DFT results

When HgPtS2 (P21/c) is calculated with r2SCAN+rVV10, the cell volume V (Z = 2) is 164.6 Å³. When Zr2Ni3Pd6Sn (P6_3/mmc, no. 194) is calculated with r2SCAN, the cell volume V (24 atoms) is 359.5 Å³ and the volume per atom is 14.98 Å³. We ran PBEsol on CaHgGe (P6_3mc, no. 186) and found that its cell volume V is 135.7 Å³ and its number of formula units Z is 2. We ran HSE06 on BEL (C2/c, no. 15) and found that its cell volume V (36 atoms) is 408.6 Å³ and its volume per atom is 11.35 Å³. When gallium(III) antimonide-I is calculated with MACE-MPA-0 (machine-learned potential), the cell volume V is 238.7 Å³ and the number of formula units Z is 4. We ran TM on Ga3AlP2As2 (Fmm2, no. 42) and found that its cell volume V (32 atoms) is 681.2 Å³. When RaBaSe2 (R-3m, no. 166) is calculated with HSE06, the cell volume V (hexagonal axes, Z = 3) is 457.6 Å³. We ran PET-MAD-S 1.6+D3(BJ) (machine-learned potential) on CdSnF6 (P4/mmm, no. 123) and found that its cell volume V is 152.5 Å³ and its number of atoms in the cell is 8. When CsLi2Sb (R-3m, no. 166) is calculated with PBEsol, the cell volume V (hexagonal axes, 12 atoms) is 374.3 Å³ and the volume per atom is 31.19 Å³. We ran MACE-MPA-0 (machine-learned potential) on Ba2AuAs (R3m, no. 160) and found that its cell volume V (hexagonal axes) is 465.4 Å³, its number of atoms in the cell is 12 and its volume per atom is 38.79 Å³. We ran PBEsol on Ti2IrO6 (P4_2/mnm, no. 136) and found that its cell volume V is 188.1 Å³ and its number of atoms in the cell is 18. When Ba3Au2Ge4 (C2/m, no. 12) is calculated with PBEsol, the cell volume V (Z = 2) is 490.6 Å³ and the volume per atom is 27.26 Å³.